Simulation summary

At the r2SCAN+rVV10 with HSE06 band edges level, cubic RuSi(110) on orthorhombic Ca3AsN(100) shows a VBM of the film relative to the substrate of 0.305 eV and a CBM of the film relative to the substrate of -0.629 eV.
According to GGA-PBEsol, CaZnGa4O8 (F-43m) has an electron effective mass of 0.24 m0.
At the HSE06+D3 level, a sheet of Mo4S5Se2Te (Pm) (2 layers) shows a cleaving energy of 0.37 J/m^2.
At the r2SCAN meta-GGA level, Ta5Ga2Ge (I4/mcm) shows a bulk resistivity times mean free path along the axis where the product is largest of 20.8 ×10⁻¹⁶ Ω m².
According to r2SCAN with spin–orbit coupling, holes in CuAlHfS4 (Imma) (remark: The undoped crystal's own electrons and holes change the coefficient by 10 μV/K or more up to 10¹⁹ per cm³ at 600 K and up to 10²⁰ at 900 K, and the second set's often at heavier doping and lower temperature too. Those values, of which some even have their sign reversed, hang on the gap, and on giving electrons and holes the same relaxation time. r2SCAN usually makes a gap too narrow. HSE06 gives these bands a gap of 1.08 eV) has a Seebeck coefficient α for a doping density of 1e+18/cm³ at 900 K of -58 uV/K, a Seebeck coefficient α for a doping density of 1e+19/cm³ at 900 K of 125 uV/K, a Seebeck coefficient α for a doping density of 1e+20/cm³ at 900 K of 310 uV/K and a Seebeck coefficient α for a doping density of 1e+21/cm³ at 900 K of 138 uV/K.
According to GAM, BePb3S4 (C2/m) has a cell volume per atom of 29.2 Å³ per atom.
According to HSE06 hybrid DFT, the Mg–Mg complex (Mg_Ga–Mg_Ga) in monoclinic gallium oxide has a (+1/0) defect level above the top of the valence band of 0.47 eV, a (+1/0) defect level below the bottom of the conduction band of 3.71 eV, a (0/-1) defect level above the top of the valence band of 0.89 eV, a (0/-1) defect level below the bottom of the conduction band of 3.30 eV, a (-1/-2) defect level above the top of the valence band of 1.14 eV and a (-1/-2) defect level below the bottom of the conduction band of 3.05 eV.
According to r2SCAN meta-GGA, Fe6InSb (P4/mmm) has a cell volume per atom of 14.0 Å³ per atom.
At the r2SCAN+rVV10 level, TiNF (Pmmn) shows a C11 of 359 GPa, a C12 of 98.3 GPa, a C13 of 28.9 GPa, a C22 of 345 GPa, a C23 of 14.8 GPa and a C33 of 58.3 GPa.
At the r2SCAN+rVV10 level, vulcanite CuTe (Pmmn) (+4.5% biaxial strain in the (001) plane) shows a calculated band-gap energy of 0.00 eV.
According to HSE06 hybrid DFT, Ga2AlP2N (I-4m2) has a calculated smallest valence-to-conduction band gap at the same k-point of 1.528 eV.
At the HSE06 fit to orders, Monte Carlo level, double perovskite NiMnSc2O6 (transition: Curie) shows a Curie temperature TC from exchange parameters fitted to HSE06 energies of magnetic configurations of 13 K.